Computed values

hexagonal ZrO by AM05 => cell volume (Z = 3) 75.49 Å³
Cd2SbVO6 (Cmc21) by PBE+U => unit cell volume (40 atoms) 560.4 Å³
rock-salt InN (Fm-3m) by TPSS => unit-cell volume (8 atoms) 103.0 Å³, volume per atom 12.87 Å³
TaNb2TiCo8 (P3m1) by DFT-PBE => unit cell volume 151.6 Å³, number of atoms in the cell 12, volume per atom 12.63 Å³
KAuI2 (P63/mmc) by PET-MAD-S 1.6 (machine-learned potential) (remark: doubtful: it relaxed to a cell whose proportions differ from the given one's by over 8%) => volume of the conventional unit cell 421.1 Å³, number of atoms in the cell 8, volume per atom 52.64 Å³
SrPdGe3 (I4mm) by DFT-HSE06 => unit cell volume 206.3 Å³, number of formula units Z 2
Mg2Rh2B (Cmce) by DFT-r2SCAN => unit cell volume 279.2 Å³, number of formula units Z 4, volume per atom 13.96 Å³
C2H6O6 (P21/c) by HSE06+D3 => unit cell volume 229.9 Å³, number of formula units Z 2, volume per atom 8.211 Å³
Sc2Zr3Rh2 (C2/m) by DFT-r2SCAN => volume of the unit cell (Z = 2) 293.6 Å³
Mn4Fe2AlPb (I4/mmm) by DFT (LDA) (remark: doubtful: it relaxed to a cell whose proportions differ from the given one's by over 8%) => volume of the conventional unit cell (Z = 2) 196.9 Å³, volume per atom 12.30 Å³
Sn4Se7S (R3m) by rev-vdW-DF2 => volume of the conventional unit cell (hexagonal axes) 955.5 Å³, number of formula units Z 3
Sr2ZrRuO6 (P4/mmm) by DFT (LDA) (remark: doubtful) => unit cell volume 126.9 Å³, number of formula units Z 1, volume per atom 12.69 Å³
RhCu8 (I4/mmm) by DFT-PBEsol => unit cell volume (Z = 2) 209.1 Å³
RbBiCrI6 (C2) by r2SCAN+U+rVV10 => unit cell volume 793.8 Å³, number of formula units Z 2, volume per atom 44.10 Å³
HfZrGe2Sb2 (Imma) by PET-OMAD-S (machine-learned potential) => unit-cell volume (24 atoms) 489.3 Å³, volume per atom 20.39 Å³
Nb11W (Immm) by DFT-PBEsol => unit cell volume 415.9 Å³, number of atoms in the cell 24
Cu3Sn (Pmmn) by DFT-PBE => conventional cell volume 116.9 Å³, number of atoms in the cell 8
LaBiO2Br2 (P4mm) by DFT-PBEsol => unit cell volume (Z = 1) 123.3 Å³
Mg3SnS4 (P4/mmm) by DFT-HSE06 => unit cell volume (8 atoms) 156.9 Å³, volume per atom 19.62 Å³
Ba2SrMgO (P4/mmm) by DFT (LDA) => conventional cell volume 152.6 Å³, number of atoms in the cell 5
CaFe4B4 (P42/n) by DFT-r2SCAN => volume of the unit cell 190.4 Å³, number of atoms in the cell 18
Pt3Sb (Pm-3m) by DFT-r2SCAN => unit cell volume (Z = 1) 66.76 Å³
Mg3Co4GaSnGe3 (P4/nmm) by DFT-r2SCAN => unit cell volume 379.2 Å³, number of atoms in the cell 24
SnC (P63mc) by DFT-PBEsol => unit cell volume (8 atoms) 127.4 Å³